Nb2Cr4Si5 [Ibam], (110) face, outermost layer Si, subsurface Si and, on the other side, outermost layer Si, subsurface Si and 3 Cr
functional: r²SCAN
surface energy averaged over both terminations: 1.93 J m⁻²
mean tensile surface stress τ (in-plane average): 1.7 N/m

ZrFe5P3 [Pnma], (101) surface, ending in P over Fe and ZrP and, on the other side, ending in ZrFe over FeP
functional: r²SCAN
surface energy averaged over both terminations: 1.93 J m⁻²
mean tensile surface stress τ (in-plane average): -0.2 N/m

Ti3Pt4Bi2Sb2 [I-42m], (001) face, outermost layer half a layer of Pt, subsurface Sb and, on the other side, outermost layer half a layer of Pt, subsurface TiBi2
functional: r²SCAN
surface energy averaged over both terminations: 1.39 J m⁻²
mean tensile surface stress τ (in-plane average): 1.1 N/m

MnTi2O4 [I4_1/a], (001) face, outermost layer half a layer of Mn, subsurface 2 O
functional: r²SCAN+U
surface energy averaged over both terminations: 1.24 J m⁻²
mean tensile surface stress τ (in-plane average): 0.6 N/m

Cu3AsSeS3 [Cm], (001) surface, ending in half a plane of Cu over 2 S and, on the other side, ending in half a plane of Cu over SeS
functional: r²SCAN
surface energy averaged over both terminations: 0.47 J m⁻²
mean tensile surface stress τ (in-plane average): -0.1 N/m

Ta4Nb5In [P4/mmm], (001) face, outermost layer In, subsurface Nb and, on the other side, outermost layer Nb, subsurface Ta
functional: r²SCAN
surface energy averaged over both terminations: 1.62 J m⁻²
mean tensile surface stress τ (in-plane average): 3.3 N/m

Ru5Pt [P-62m], (10-11) face, outermost layer Ru, subsurface Ru, Ru and Pt and, on the other side, outermost layer Ru, subsurface Ru and Pt
functional: r²SCAN
surface energy averaged over both terminations: 3.24 J m⁻²
mean tensile surface stress τ (in-plane average): 3.6 N/m

Zr5CuSn3 [P6_3/mcm], (0001) face, outermost layer Zr2Cu, subsurface Zr3Sn3 and, on the other side, outermost layer Zr3Sn3, subsurface Zr2Cu
functional: r²SCAN
surface energy averaged over both terminations: 1.62 J m⁻²
mean tensile surface stress τ (in-plane average): 1.3 N/m

LaTaGe3 [P6_3/mmc], (10-11) face, outermost layer half a layer of Ge, subsurface Ta and, on the other side, outermost layer half a layer of Ge, subsurface Ge
functional: r²SCAN
surface energy averaged over both terminations: 1.31 J m⁻²
mean tensile surface stress τ (in-plane average): 1.4 N/m

Ca5Pt3 [I4/mcm], (110) face, outermost layer half a layer of Ca, subsurface Pt and, on the other side, outermost layer half a layer of Ca, subsurface Ca2Pt2
functional: r²SCAN
surface energy averaged over both terminations: 0.91 J m⁻²
mean tensile surface stress τ (in-plane average): 0.7 N/m

Ca2PdPtZn [Imm2], (011) face, outermost layer Zn, subsurface Pt and, on the other side, outermost layer Pd, subsurface Ca
functional: r²SCAN
surface energy averaged over both terminations: 1.03 J m⁻²
mean tensile surface stress τ (in-plane average): 0.6 N/m

Zr8N5 [P-4m2], (100) face, outermost layer Zr4N3, subsurface Zr4N2 and, on the other side, outermost layer Zr4N2, subsurface Zr4N3
functional: r²SCAN
surface energy averaged over both terminations: 1.66 J m⁻²
mean tensile surface stress τ (in-plane average): 3.7 N/m